DFT (r2SCAN) predicts that a nearest-neighbor F(O)–F(O) pair in rutile titanium dioxide (remark: sensitive to the host's soft mode) has an E_b for (F(O)–F(O))^2+ formed from F(O)^1+ + F(O)^1+ (energy cost of separating the pair) of 0.05 eV.
DFT (r2SCAN) gives La3Ir4Sn4 in #217 a colour parameter L* of 77, a CIELAB a* of 2, a CIELAB b* (+ yellow, − blue) of 2 and a C* value in CIELAB color space of 3.
DFT (PBEsol) gives MgScPt in #62 a ΔE_f of -0.86 eV per atom.
DFT (r2SCAN) gives ThTa26C27 in Fm-3m a net magnetic moment μ of 0.00 μB/atom.
r2SCAN+rVV10 predicts that Se2S in #5 has a % change in a per 1% change in cell volume of 0.47, a per cent change in b-axis length for a unit-cell volume change of 1 per cent of 0.59 and a per cent change in c-axis length for a unit-cell volume change of 1 per cent of -0.07.
optB88-vdW predicts that LaCu2Ga3 in #191 (+1.6% isotropic strain within the (10-10) plane) has a volume per atom of 18.1 Å³ per atom.
DFT (r2SCAN) predicts that ScCu2Ge2 in #139 has an imaginary part of the dielectric constant due to interband transitions at 0.5 eV of 42, an imaginary part of the dielectric constant due to interband transitions at 0.75 eV of 42, an imaginary part of the dielectric constant due to interband transitions at 1 eV of 33, an imaginary part of the dielectric constant due to interband transitions at 1.25 eV of 25, an imaginary part of the dielectric constant due to interband transitions at 1.5 eV of 23 and an imaginary part of the dielectric constant due to interband transitions at 2 eV of 20.
r2SCAN+rVV10 gives the CuAl2-type W2B(101)–Ag(001) interface an ideal work of separation of 2.98 J/m2, a work of adhesion W_ad (at most 2γ_metal) of 2.59 J/m2, a wetting angle θ of 0 deg and an interfacial distance of 2.08 Å.
an estimate of Ce³⁺'s light (r2SCAN+U ΔSCF and a learned potential's force constants, scaled to measurement) gives Li3GdI3Br3 in #8 an estimated Ce³⁺ 5d→4f emission energy of 3.12 eV.
DFT (r2SCAN) predicts that AgCuNi2F8(010) in #65 (F termination above F and AgCuNi2F4) has a perpendicular relaxation of the outermost fluorine atoms away from the slab's central plane of -0.05 Å.
DFT (r2SCAN) predicts that Y3Cu2Si4 in #12 has an absorption cross section per unit volume of a small sphere in water from 400 to 700 nm of 16 μm²/μm³ and an absorption cross section per unit volume of a small sphere in water from 700 to 1350 nm of 6.3 μm²/μm³.
MACE-MPA-0 (machine-learned potential) gives nickel disilicide in #225 (+2.25% isotropic strain within the (110) plane) a minimum optical phonon frequency ω_min at the Γ point (imaginary modes negative) of 238.2 1/cm.
DFT (PBEsol) gives Ba2UMnS6 in #225 (+1.5% uniaxial deformation along [110]) a ρ_calc of 5.281 g cm⁻³, a mean nearest-neighbour distance of 2.625 Å, a smallest first-neighbour distance of uranium of 2.513 Å, a longest U bond length in the first coordination shell of 2.523 Å and a ⟨ε_⊥⟩ of -0.462 %.
optB88-vdW gives SbNS in #14 a theoretical band-gap energy of 1.07 eV.
EAM (force field) gives Pd5Au7(100) in #12 (slab thickness = 19.3 Å) a surface energy of 1.28 J/m2.
DFT (r2SCAN) predicts that Pt-vacancy-assisted migration of Pt-site Mg in fcc platinum in #225 has a migration barrier in all three dimensions of 1.17 eV, a max. E_TS over solute jumps of 0.73 eV, an E_a for diffusion of 1.81 eV, an E_form(vacancy) of 0.58 eV and a solute-vacancy binding energy (positive when binding is favorable) of -0.06 eV.
r2SCAN+rVV10 predicts that FeZr6Cl15 in Im-3m has a shear modulus of 22.6 GPa, a Young's modulus E of 56.5 GPa, a negative ratio of transverse to axial strain of 0.25, a ρ_calc of 3.58 g cm⁻³, a B of 37.9 GPa and a universal elastic anisotropy index of 0.56.
r2SCAN+rVV10 predicts that amorphous 51ZnO-30GeO2-19WO3 (mol%) (remark: a learned potential made the glass) has a site-averaged Ge Born charge of 3.46 e, a site-averaged O Born charge of -1.87 e, a site-averaged W Born charge of 4.97 e and a site-averaged Zn Born charge of 2.31 e.
DFT (PBEsol) gives Al3PSb2 in #156 a minimum optical phonon frequency ω_min at the Γ point (imaginary modes negative) of 33.14 1/cm.
DFT (PBEsol) gives WAu in Cmme a minimum optical phonon frequency ω_min at the Γ point (imaginary modes negative) of -39.86 1/cm.
r2SCAN+rVV10 predicts that C15H12N4O4S in #2 has an electron effective mass m_n* (density of states) of 15 mₑ, a conduction band effective density of states N_c at room temperature of 1.4e+21 cm^-3, an energy difference between the first and second conduction bands of 0.06 eV, a hole effective mass m_h* of 40 mₑ, a hole density-of-states effective mass of 14 mₑ and an effective density of states in the valence band at room temperature of 1.4e+21 cm^-3.
r2SCAN + SOC gives Cu2ZrTe2Se in #12 (remark: The undoped crystal's own electrons and holes change the coefficient by 10 μV/K or more up to 10¹⁸ per cm³ at 300 K, up to 10¹⁹ at 600 K and up to 10²⁰ at 900 K, and the second set's often at heavier doping and lower temperature too. Those values hang on the gap, and on giving electrons and holes the same relaxation time. r2SCAN usually makes a gap too narrow. HSE06 gives these bands a gap of 0.60 eV) a S_undoped(300 K) with DOS scattering of 380 μV K⁻¹, a S_undoped(600 K) with DOS scattering of 201 μV K⁻¹ and a S_undoped(900 K) with DOS scattering of 134 μV K⁻¹.
r2SCAN+U+rVV10 predicts that CsMn2SbCl8 in #155 has an electron effective mass m_n* (density of states) of 9.6 mₑ, a conduction band effective density of states N_c at room temperature of 7.5e+20 cm^-3, an energy difference from the first conduction band to the next with the same spin of 0.00 eV, a hole effective mass m_h* of 9.1 mₑ, a hole density-of-states effective mass of 11 mₑ and an effective density of states in the valence band at room temperature of 8.7e+20 cm^-3.
r2SCAN and r2SCAN+rVV10 gives RbBiS2 in #166 a high-frequency relative permittivity of 6.88, a vibrational part of the static dielectric constant of 35.0, an index of refraction of 2.62, a birefringence of 0.711, a below-bandgap Fresnel reflectance of 0.201 and a clamped-ion polarisability of 17.9 Å³ per formula unit.